When K3Sn5Cl3F10 in No. 63 is calculated with r2SCAN+rVV10, the electron effective mass m* is 1.00 m₀.
When KGeTaO5 in No. 15 is calculated with v2-sregTM, the electron effective mass m* is 0.72 m₀.
We ran r2SCAN on VIrGe in No. 216 and found that its electron effective mass m* is 0.42 m₀.
We ran r2SCAN+U+rVV10 on NaMnCl4 in No. 15 and found that its electron effective mass m* is 6.00 m₀.
When orthorhombic SiSe2 in Ibam is calculated with r2SCAN+rVV10, the electron effective mass m* is 0.69 m₀.
We ran LDA on YAgO2 in R-3m and found that its electron effective mass m* is 0.59 m₀.
We ran r2SCAN+rVV10 on KCaRhCl6 in No. 163 and found that its electron effective mass m* is 21.00 m₀.
When Ac3LuO6 in No. 8 is calculated with HSE06, the electron effective mass m* is 0.35 m₀.
When InAlF4 in I4/mcm is calculated with r2SCAN, the electron effective mass m* is 0.55 m₀.
We ran PBEsol on ordered PbS0.8Te0.2 in No. 12 (remark: doubtful: the gap is so narrow that the bands may be inverted) and found that its electron effective mass m* is 0.12 m₀.
When CaBeSi2N4 in I-4 is calculated with HLE17, the electron effective mass m* is 0.97 m₀.
When PbSiSe3 in No. 12 is calculated with r2SCAN+rVV10, the electron effective mass m* is 0.41 m₀.